{"formula": "FeRhScZr", "sg": "P4mm, #99", "xc": "r2SCAN meta-GGA", "interband ε2 (3 eV)": 17, "interband ε2 (5 eV)": 15}
{"formula": "Ruddlesden-Popper O4Sr2Zr", "sg": "I4/mmm, #139", "xc": "r2SCAN+rVV10", "volume [Å³ per atom]": 15.3}
{"formula": "GeN4Si2", "sg": "Fd-3m, #227", "case": "external pressure of 5 GPa", "xc": "HSE06 hybrid DFT", "calculated band gap [eV]": 4.87}
{"formula": "Nb7V2", "sg": "C2/m, #12", "case": "external pressure of 2 GPa", "xc": "MACE-MPA-0 (machine-learned potential)", "shear modulus (Hill average) [GPa]": 20.99, "Young's modulus (Hill average) [GPa]": 60.48, "Poisson's ratio (Hill average)": 0.441, "longitudinal speed of sound in a polycrystal [km/s]": 4.945, "transverse speed of sound in a polycrystal [km/s]": 1.606, "elastic Debye temperature [K]": 211.4}
{"formula": "Bi3InTe6", "sg": "R3m, #160", "xc": "r2SCAN+rVV10", "rms displacement along one axis at 298 K (Bi) [Å]": 0.119, "rms displacement along one axis at 298 K (In) [Å]": 0.148, "rms displacement along one axis at 298 K (Te) [Å]": 0.114}
{"formula": "CrHO8Se3", "sg": "P21/c, #14", "xc": "r2SCAN+U", "hole mass (normal to the bc plane) [m_e]": 5.2}
{"formula": "SrCa3Pd", "sg": "Pmn21", "xc": "r2SCAN+rVV10", "resistivity times mean free path along worst axis [×10⁻¹⁶ Ω m²]": 46.4}
{"formula": "Cl6RbTlZn2", "sg": "C2/c, #15", "xc": "r2SCAN+rVV10", "band centre from the valence band top (filled shells, Zn 3d) [eV]": -5.01, "electrons per atom (filled shells, Cl 3p)": 5.6, "band centre from the valence band top (filled shells, Cl 3p) [eV]": -1.45}
{"formula": "CoH2O2", "sg": "C2/m, #12", "case": "(001) facet, terminated by H over O, from the bulk band edges", "xc": "HSE06 hybrid DFT", "surface ionization energy [eV]": 3.92}
{"formula": "monoclinic O2Zr", "case": "sodium diffusing interstitially, +1 charge state", "xc": "r2SCAN meta-GGA", "remark": "this method missed its lab check", "migration barrier (within the (-1 0 2) plane) [eV]": 2.46}
{"formula": "Cu4Ga2Sc3", "sg": "P-3m1, #164", "xc": "r2SCAN meta-GGA", "states at the Fermi level per eV per atom of its element (Sc 3d)": 0.62, "states at the Fermi level per eV per atom of its element (Cu 3d)": 0.069, "states at the Fermi level per eV per atom of its element (Ga 4s)": 0.011, "states at the Fermi level per eV per atom of its element (Ga 4p)": 0.16}
{"formula": "C12H13NO4", "sg": "P-1, #2", "xc": "r2SCAN+rVV10", "shear modulus [GPa]": 4.6, "Young's modulus [GPa]": 12.2, "Poisson ratio": 0.33, "density [g/cm³]": 1.45, "hydrostatic bulk modulus [GPa]": 10.3, "universal anisotropy index": 5.9}